DFT results

ZnGa2Al (space group P4/mmm) by r2SCAN meta-GGA → states at the Fermi level 0.33 per eV per atom
La₁₀Bi₃Sb₃ (space group P-62m) by r2SCAN+rVV10 → electrons per atom (filled shells, Bi 6p) 3.5, band centre from the Fermi level (filled shells, Bi 6p) -2.52 eV, electrons per atom (filled shells, Sb 5s) 1.5, band centre from the Fermi level (filled shells, Sb 5s) -9.28 eV, electrons per atom (filled shells, Sb 5p) 3.6, band centre from the Fermi level (filled shells, Sb 5p) -2.58 eV